zinc-blende AlSb by HISS → band gap calculated with HISS 1.98 eV, calculated HISS minimum direct gap minus fundamental gap 0.67 eV [experiment: band gap 1.6 eV (300 K)]